Formula; Symmetry; Case; Functional; Outer atoms move out from slab middle (F) [Å]
MgGa2F6; C2/c; (31-1) surface, top layer F, then 2 F; r2SCAN; 0.73